hexagonal GaInPt2Mg4 [P-6m2, #187] / r2SCAN / permittivity at 633 nm (ε1): 2.5 / permittivity at 633 nm (ε2): 17
tetragonal Al2NiV [P4/mmm, #123] / r2SCAN / permittivity at 633 nm (ε1): 4.2 / permittivity at 633 nm (ε2): 27
hexagonal CoZr6Si2 [P-62m, #189] / r2SCAN / permittivity at 633 nm (ε1): -0.76 / permittivity at 633 nm (ε2): 18
tetragonal AgPd5Fe4 [P4/mmm, #123] / r2SCAN / permittivity at 633 nm (ε1): -6.6 / permittivity at 633 nm (ε2): 21
tetragonal GaIn4Pd [I41/amd, #141] / r2SCAN / permittivity at 633 nm (ε1): -21 / permittivity at 633 nm (ε2): 33
tetragonal ZnFeMn [I4mm, #107] / r2SCAN / permittivity at 633 nm (ε1): -4.2 / permittivity at 633 nm (ε2): 15
orthorhombic Co2TaHf2 [Immm, #71] / r2SCAN / permittivity at 633 nm (ε1): -1.8 / permittivity at 633 nm (ε2): 26
cubic BaFeO3 [Pm-3m] / r2SCAN+U / permittivity at 633 nm (ε1): 1.9 / permittivity at 633 nm (ε2): 6.2
tetragonal RuMnNb2 [P4/mmm, #123] / r2SCAN / permittivity at 633 nm (ε1): 17 / permittivity at 633 nm (ε2): 32
cubic Ir7Tm4Ge6 [Im-3m, #229] / r2SCAN / permittivity at 633 nm (ε1): 20 / permittivity at 633 nm (ε2): 15
HfAg2 [I4/mmm] / r2SCAN / permittivity at 633 nm (ε1): 3.5 / permittivity at 633 nm (ε2): 23
cubic AuPd4La [F-43m, #216] / r2SCAN / permittivity at 633 nm (ε1): 3.6 / permittivity at 633 nm (ε2): 20
orthorhombic SnCo2Sc2 [Cmmm, #65] / r2SCAN / permittivity at 633 nm (ε1): 3.2 / permittivity at 633 nm (ε2): 20
PdAgAuAl [P4mm] / r2SCAN / permittivity at 633 nm (ε1): -15 / permittivity at 633 nm (ε2): 7.6
hexagonal ZnPdBa [P-6m2, #187] / r2SCAN / permittivity at 633 nm (ε1): -5.9 / permittivity at 633 nm (ε2): 15
orthorhombic Sn2Pd3Rh [Pmc21, #26] / r2SCAN / permittivity at 633 nm (ε1): -5.8 / permittivity at 633 nm (ε2): 19
tetragonal BiPtPd6 [P4/mmm, #123] / r2SCAN / permittivity at 633 nm (ε1): -8.3 / permittivity at 633 nm (ε2): 21
hexagonal Ni5Ce [P6/mmm, #191] / r2SCAN / permittivity at 633 nm (ε1): -7.1 / permittivity at 633 nm (ε2): 26
tetragonal RuPaPH [P4/nmm, #129] / r2SCAN / permittivity at 633 nm (ε1): 9.2 / permittivity at 633 nm (ε2): 19
rhombohedral Mn4VSc [R3m, #160] / r2SCAN / permittivity at 633 nm (ε1): 2.9 / permittivity at 633 nm (ε2): 27
tetragonal RuCaSrO4 [I4mm, #107] / r2SCAN / permittivity at 633 nm (ε1): 4.7 / permittivity at 633 nm (ε2): 0.17
tetragonal PtNi3 [I4/mmm, #139] / r2SCAN / permittivity at 633 nm (ε1): -14 / permittivity at 633 nm (ε2): 24
orthorhombic Co2Si / r2SCAN / permittivity at 633 nm (ε2): 24
orthorhombic Sc2CO [Pmmn, #59] / r2SCAN / permittivity at 633 nm (ε1): 7.8 / permittivity at 633 nm (ε2): 8.3